Compound; Symmetry; System; Theory; Result
BeAlSiO4(OH); P21/c; -; DFT (PBEsol); "isotropic modulus of rigidity 92.2 GPa; polycrystalline Young's modulus E 229 GPa; isotropic Poisson's ratio 0.241; single-crystal elastic constant C11 272 GPa; single-crystal elastic constant C12 83.3 GPa; single-crystal elastic constant C13 98.8 GPa"
LaYAsSe; #160; -; r²SCAN+rVV10; "mean Bader effective charge Q_B of La 1.58 e; mean Bader effective charge Q_B of Y 1.79 e; mean Bader effective charge Q_B of As -1.87 e; mean Bader effective charge Q_B of Se -1.49 e"
Bi₄Ge₃O₁₂(110) slab; #220; -; DFT (r2SCAN); surface energy σ 0.77 J/m2
Ca3Tl3SeS2Cl3; Cm; -2% uniaxial strain along [100]; rVV10; V/N 28.4 Å³/atom
Na3In3SnS8; R-3m; -; hybrid DFT (HSE06); "theoretical minimum direct band gap 2.62 eV; theoretical band-gap energy (incl. SOC) 2.48 eV; theoretical smallest same-k valence-to-conduction gap with SOC 2.60 eV"
Sc₃Mg₂Ag₄; #164; -; DFT (r2SCAN); "mean Bader effective charge Q_B of Sc 1.36 e; mean Bader effective charge Q_B of Mg 1.46 e; mean Bader effective charge Q_B of Ag -1.75 e"
ordered Mg₀.₂Hg₀.₈Te(1110) slab; #119; terminated by MgHg₄Te₅ over MgHg₄Te₅, from the bulk band edges; hybrid DFT (HSE06); conduction band minimum below the vacuum level 4.91 eV
Tl₃Cr₂HfS₆; #12; -; hybrid DFT (HSE06); theoretical VBM–CBM gap 0.00 eV
Mg₂Au₃Al; #65; -; DFT (r2SCAN); "elastic stiffness constant C44 54.3 GPa; elastic stiffness constant C55 56.2 GPa; elastic stiffness constant C66 20.9 GPa"
La₂BiTe; #166; -; r²SCAN+rVV10; "G-modulus 30 GPa; tensile modulus 77 GPa"
NbO2; C2/m; -; DFT (r2SCAN); "minimum plasma frequency over all directions 0.32 eV; intraband plasma frequency maximised over crystal directions 0.56 eV; plasma frequency for light polarized along a 0.39 eV; Drude plasma frequency for E ∥ b 0.56 eV; unscreened plasma frequency along c 0.50 eV; rms group velocity of electrons at the Fermi energy 1.02 10⁵ m/s"
Rb₂CaCe₂S₆; #12; -; r²SCAN+rVV10; "b-axis hole mass m_h,b 1.7 m_e; hole mass 2° off the a-axis 2.1 m_e; valence-band hole effective mass at an angle of 2° to the reciprocal axis c* 6.2 m_e"
Na₃Li₃MnBr₈; #166; -; r²SCAN+U+rVV10; "conduction-band effective mass parallel to the ab plane 11 m_e; electron effective mass m_e* along the c direction 15 m_e"
Cr₃Se₂S₂; #12; -; DFT (r2SCAN); "elastic stiffness constant C11 141 GPa; elastic stiffness constant C12 55.4 GPa; elastic stiffness constant C13 35.6 GPa; elastic stiffness constant C22 147 GPa; elastic stiffness constant C23 43.1 GPa; elastic stiffness constant C33 124 GPa"
Hf₂RuPdBi₂; #122; -; hybrid DFT (HSE06); theoretical VBM–CBM gap 0.55 eV
TiTa₂Si; #63; -; DFT (r2SCAN); "avg. Bader vol. (Ti) 11.4 Å3; avg. Bader vol. (Ta) 18.6 Å3; avg. Bader vol. (Si) 18.7 Å3"